Computed values

NaBa3N in P63/mmc by r²SCAN → r2SCAN product λ⟨ω²⟩ of EPC constant and mean square phonon frequency 48 meV², Allen-Dynes logarithmic average frequency ω_ln calculated with the r2SCAN functional 6.3 meV